At the GGA-PBE level, SnTiPbBaO6 (Aem2) shows a unit cell volume of 609.6 Å³ and a number of formula units Z of 4.

According to r2SCAN+rVV10, CdNaBr3 (R-3) has a unit cell volume (hexagonal axes, Z = 6) of 852.9 Å³.

According to optB88-vdW, ScCl2Br (C2/m) has a volume of the conventional unit cell of 418.5 Å³ and a number of atoms in the cell of 16.

According to r2SCAN+rVV10, HfBa2S4 (I4/mmm) has a unit-cell volume (14 atoms) of 381.6 Å³ and a volume per atom of 27.26 Å³.

At the r2SCAN+rVV10 level, C20H20F6O4PS12 (P-1) shows a unit-cell volume of 730.0 Å³, a number of formula units Z of 1 and a volume per atom of 11.59 Å³.

At the GGA-PBE level, Cd2AuAg (Fm-3m) shows a cell volume (16 atoms) of 309.9 Å³.

At the r²SCAN level, Rb2TeO4 (I4/mmm) shows a cell volume V (14 atoms) of 225.5 Å³.

At the rev-vdW-DF2 level, rock-salt PbS shows a conventional cell volume (Z = 4) of 220.4 Å³ and a volume per atom of 27.55 Å³.

According to vdW-DF-cx, TiSrO3 (R-3) has a unit cell volume (hexagonal axes, 30 atoms) of 396.1 Å³.

According to GGA-PBEsol, SiO2 (R32) has a unit cell volume (hexagonal axes, Z = 9) of 435.2 Å³ and a volume per atom of 16.12 Å³.

According to GGA-PBE, Al3GaO6 (R3) has a cell volume (hexagonal axes) of 272.1 Å³ and a number of formula units Z of 3.

According to GGA-PBEsol, Bi2O3 (P-421c) has a unit-cell volume of 335.3 Å³, a number of formula units Z of 4 and a volume per atom of 16.77 Å³.

According to r²SCAN, AlNa3As2 (Ibam) has a unit cell volume (24 atoms) of 577.7 Å³ and a volume per atom of 24.07 Å³.

At the r2SCAN+rVV10 level, AgErBaSe3 (Cmcm) shows a unit cell volume (24 atoms) of 630.2 Å³.

According to GGA-PBEsol, Au8Pd2CaSr (Imm2) has a volume of the unit cell of 476.6 Å³ and a number of formula units Z of 2.

At the r²SCAN level, OsMn3 (Immm) shows a unit cell volume of 110.2 Å³ and a number of atoms in the cell of 8.